Simulation summary

Within r²SCAN+rVV10, (H3O)HSO4 in #14 is found to have an elastic constant (C11) of 30.5 GPa, an elastic constant (C12) of 8.5 GPa, an elastic constant (C13) of 15.0 GPa, an elastic constant (C22) of 54.1 GPa, an elastic constant (C23) of 27.8 GPa and an elastic constant (C33) of 40.2 GPa.
W3BC in #63 was studied in r2SCAN meta-GGA, where its elastic constant (C44) equals 122 GPa, its elastic constant (C55) equals 188 GPa and its elastic constant (C66) equals 230 GPa.
Within r2SCAN meta-GGA, Y3GeOS in #11 is found to have an elastic constant (C44) of 37.9 GPa, an elastic constant (C55) of 39.2 GPa, an elastic constant (C66) of 68.5 GPa, an elastic constant (C15) of -3.1 GPa, an elastic constant (C25) of -5.7 GPa and an elastic constant (C35) of -11.6 GPa.
RbC8 in Fddd was studied in r2SCAN meta-GGA, where its elastic constant (C11) equals 626 GPa, its elastic constant (C12) equals 84.7 GPa, its elastic constant (C13) equals 5.6 GPa, its elastic constant (C22) equals 626 GPa, its elastic constant (C23) equals 6.2 GPa and its elastic constant (C33) equals 48.0 GPa.